Simulation summary

compound  symmetry  system  method  result  measured
Cu2Rh2La3Si4  Immm, #71  -  DFT (r2SCAN)  interband ε2 (3 eV) 11; interband ε2 (5 eV) 7.7  -
Mn6Nb5Ti  Immm, #71  -  DFT (r2SCAN)  shear modulus 105 GPa; Young's modulus 272 GPa; Poisson ratio 0.30; density 8.33 g/cm³; hydrostatic bulk modulus 226 GPa; universal anisotropy index 0.78  -
LaSc3S6  P21/m  at 300 K  DFT (r2SCAN)  lattice thermal conductivity (a) 1.9 W/(m K); lattice thermal conductivity (b) 4.3 W/(m K); lattice thermal conductivity (c) 2.9 W/(m K)  -
La2Sc2Si2N  I4/mmm  -  DFT (r2SCAN)  shear modulus 58.3 GPa; Young's modulus 142 GPa; Poisson ratio 0.22; density 4.74 g/cm³; hydrostatic bulk modulus 83.3 GPa; universal anisotropy index 0.52  -
FeCo3Pd2  P3m1  (11-20) surface, 3.9 Å film  DFT (r2SCAN)  work function 4.58 eV  -
C22H20Br2N4O6S2  P-1  -  r2SCAN+rVV10  distance to the next valence band 0.49 eV  -
NiPdAu  P4/nmm  -  DFT (r2SCAN)  permittivity at 633 nm (ε1) -11; permittivity at 633 nm (ε2) 17  -
ScFe3B2  P6/mmm  -  DFT (r2SCAN)  bulk modulus 196 GPa  -
Pt6PdCoSi2Ge2  Pm, #6  1:1 superlattice  PET-OMat-S (machine-learned potential)  shear modulus (Hill average) 31.52 GPa; Young's modulus (Hill average) 88.97 GPa; highest zone-centre vibration of the computed cell 408.8 cm⁻¹; Poisson's ratio (Hill average) 0.411; longitudinal speed of sound in a polycrystal 3.844 km/s; transverse speed of sound in a polycrystal 1.493 km/s  -
Bi2Pb3S6  R-3m, #166  -  r2SCAN+rVV10  density 7.115 g/cm³; mean distance to the nearest neighbour 2.869 Å; lattice constant a 4.107 Å; lattice constant c 59.04 Å; mean distance from the S site to its first shell of neighbours 2.918 Å  Bi2Pb3S6 (lillianite, Cmcm): density 7.09 g/cm³ (calculated from X-ray cell)
cubic CaSiO3 perovskite  Pm-3m  +3% biaxial strain in the (110) plane  DFT (PBEsol)  energy relative to the unstrained cell 25.62 meV/atom; mean in-plane stress, positive in tension 14.24 GPa  -
AgHg2RhMg4  R-3m, #166  -  hybrid DFT (HSE06)  theoretical band gap 0.00 eV  -